Simulation summary

Compound	Symmetry	Functional	Result
BiCa₂F	P2₁/c, monoclinic	r2SCAN meta-GGA	E_form -2.25 eV per atom
Cl₆Cs₂GaNa	P-3m1, trigonal	r²SCAN+rVV10	V_zz(Cl) 12.5 ×10²¹ V/m²; (V_xx − V_yy)/V_zz at the Cl site 0.12; magnitude of the Cl quadrupole coupling constant 24.8 MHz; max. NQR freq. (Cl) 12.4 MHz